Simulation summary

compound, symmetry, method, result
In3GaP3As, P3m1, DFT-PBEsol, volume of the unit cell 197.8 Å³; number of formula units Z 1
Fe2Au6Cu, C2/m, MACE-MPA-0 (machine-learned potential), unit cell volume (Z = 2) 292.5 Å³
GaNbSbO5, C2/c, r²SCAN+rVV10, volume of the conventional unit cell (Z = 16) 1633 Å³
GaB3P4, Cm, GAM, unit cell volume (Z = 2) 217.6 Å³
Hf4Zr3Ti, Pmn21, DFT-r2SCAN, cell volume 354.7 Å³; number of formula units Z 2
PbBiIO6, P312, DFT-r2SCAN, unit cell volume (Z = 1) 145.2 Å³
TaNi, Pm-3m, DFT (LDA), volume of the unit cell 27.32 Å³; number of atoms in the cell 2
chalcopyrite AgAlTe2, -, HSEsol, volume of the conventional unit cell 477.0 Å³; number of atoms in the cell 16; volume per atom 29.81 Å³
HfNb4C2N3, R3m, DFT-PBEsol, unit cell volume (hexagonal axes) 327.3 Å³; number of formula units Z 3
(SeCl3)(ClO4), P-3, r²SCAN+D4, unit cell volume (18 atoms) 369.0 Å³
Cd2Zn3STe4, R3m, PET-OMAD-S (machine-learned potential), volume of the conventional unit cell (hexagonal axes) 856.8 Å³; number of atoms in the cell 30
YZrCd2, P4/mmm, DFT-PBEsol, conventional cell volume (4 atoms) 91.32 Å³
CaScPt2Al, I-4m2, DFT-r2SCAN, volume of the unit cell 204.1 Å³; number of atoms in the cell 10
CaLuRh3Si, R-3m, DFT-r2SCAN, cell volume V (hexagonal axes) 604.8 Å³; number of atoms in the cell 36; volume per atom 16.80 Å³
AlGaN2, P-4m2, DFT-PBEsol, conventional cell volume 87.38 Å³; number of formula units Z 2; volume per atom 10.92 Å³
Ir6Zn3ZrAl2, Immm, DFT-HSE06, unit cell volume 338.7 Å³; number of atoms in the cell 24
eitelite Na2MgC2O6, -, DFT-PBE, cell volume V (hexagonal axes) 358.5 Å³; number of formula units Z 3
PdAu2Be3, P-3m1, DFT-r2SCAN, volume of the conventional unit cell 73.38 Å³; number of atoms in the cell 6
hcp Ar, P63/mmc, HSE06+D3, volume of the conventional unit cell 85.06 Å³; number of atoms in the cell 2
Ga2Al2SiGeO10, P1, DFT-PBE, conventional cell volume 384.9 Å³; number of formula units Z 2; volume per atom 12.03 Å³
CdSnAs2, R-3m, DFT-PBEsol, "cell volume (hexagonal axes, 12 atoms) 266.3 Å³"
briartite (Cu2FeGeS4), -, SevenNet-0 (machine-learned potential), unit cell volume 300.0 Å³; number of formula units Z 2
CoNi2Al3, P-3m1, HSE03, unit cell volume (6 atoms) 69.48 Å³
ScGe2SbS5, P3m1, rev-vdW-DF2, cell volume 192.2 Å³; number of atoms in the cell 9